First-principles data

Crystal	Symmetry	System	Theory	Remark	Result
FeCrV₄	#123	-	DFT-r2SCAN	-	distance to the convex hull 8 meV atom⁻¹; cohesion energy 4.52 eV/atom; D(EF) 0.68 per eV per atom; bare electronic specific heat coefficient γ 9.60 mJ/(mol K²); density 6.84 g/cc
W₂YKO₈	#15	-	DFT-r2SCAN	-	vib. entropy (50 K) 19 J/(mol K); vib. entropy (100 K) 68 J/(mol K); vib. entropy (200 K) 168 J/(mol K); vib. entropy (298 K) 250 J/(mol K); vib. entropy (600 K) 427 J/(mol K); vib. entropy (1000 K) 571 J/(mol K)
Ba2PdGa3Ge4	P-4m2	-	DFT-r2SCAN	-	distance to the convex hull 93 meV atom⁻¹; cohesion energy 3.69 eV/atom; D(EF) 0.31 per eV per atom; bare electronic specific heat coefficient γ 7.2 mJ/(mol K²); density 6.57 g/cc
TiHfF₆	#166	-	r2SCAN+U	-	vib. entropy (50 K) 27.2 J/(mol K); vib. entropy (100 K) 76.8 J/(mol K); vib. entropy (200 K) 161.6 J/(mol K); vib. entropy (298 K) 225.6 J/(mol K); vib. entropy (600 K) 352.8 J/(mol K); vib. entropy (1000 K) 452.0 J/(mol K)
Ni2Pt	P-3m1	-	PBEsol+DMFT	-	Sommerfeld parameter γ 42.51 mJ/(mol K²)
SrB2S4	R-3	-	DFT-r2SCAN	-	CV,m at 50 K 44.1 J/(mol K); CV,m at 100 K 77.7 J/(mol K); CV,m at 200 K 114.1 J/(mol K); CV,m at 298 K 133.7 J/(mol K); CV,m at 600 K 159.6 J/(mol K); CV,m at 1000 K 168.7 J/(mol K)
AlNbTiC	#186	-	DFT-r2SCAN	-	distance to the convex hull 0.0 meV atom⁻¹; cohesion energy 6.30 eV/atom; D(EF) 0.32 per eV per atom; bare electronic specific heat coefficient γ 3.00 mJ/(mol K²); density 5.27 g/cc
Pd8In2As	Immm	-	DFT-r2SCAN	-	distance to the convex hull 70 meV atom⁻¹; cohesion energy 4.13 eV/atom; D(EF) 0.41 per eV per atom; bare electronic specific heat coefficient γ 10.7 mJ/(mol K²); density 10.74 g/cc
VNi	#221	constrained to the MoV lattice	PBEsol+DMFT	-	Sommerfeld parameter γ 31.98 mJ/(mol K²)
Fe5B3	I4/mcm	-	DFT-r2SCAN	-	distance to the convex hull 12 meV atom⁻¹; cohesion energy 5.48 eV/atom; D(EF) 0.46 per eV per atom; bare electronic specific heat coefficient γ 8.56 mJ/(mol K²); density 7.22 g/cc
GaRa₃N₃	#176	-	r2SCAN+rVV10	-	distance to the convex hull 0.0 meV atom⁻¹; cohesion energy 3.79 eV/atom; D(EF) 0.02 per eV per atom; bare electronic specific heat coefficient γ 0.35 mJ/(mol K²); density 7.64 g/cc; formation enthalpy with spin-orbit coupling -0.593 eV/atom
InAgBa₃	#63	-	r2SCAN+rVV10	-	distance to the convex hull 53 meV atom⁻¹; cohesion energy 2.81 eV/atom; D(EF) 0.74 per eV per atom; bare electronic specific heat coefficient γ 8.75 mJ/(mol K²); density 5.09 g/cc
Pt₅Ta	#65	-	DFT-r2SCAN	-	distance to the convex hull 9 meV atom⁻¹; cohesion energy 6.63 eV/atom; D(EF) 0.68 per eV per atom; bare electronic specific heat coefficient γ 9.60 mJ/(mol K²); density 20.58 g/cc; formation enthalpy with spin-orbit coupling -0.545 eV/atom
FeSiB metallic glass (atomic ratio Fe:Si:B = 64:20:16)	-	-	DFT-r2SCAN	a learned potential made the glass	vibrational entropy (300 K) 2.91 k_B per atom; zero-point vibrational energy (ZPVE) 50.8 meV atom⁻¹
Au₃PdBa₈	#166	-	r2SCAN+rVV10	-	distance to the convex hull 16 meV atom⁻¹; cohesion energy 3.29 eV/atom; D(EF) 0.81 per eV per atom; bare electronic specific heat coefficient γ 22.9 mJ/(mol K²); density 5.33 g/cc; formation enthalpy with spin-orbit coupling -0.483 eV/atom
LaSiB	#187	-	DFT-r2SCAN	-	distance to the convex hull 101 meV atom⁻¹; cohesion energy 5.56 eV/atom; D(EF) 0.20 per eV per atom; bare electronic specific heat coefficient γ 1.41 mJ/(mol K²); density 5.65 g/cc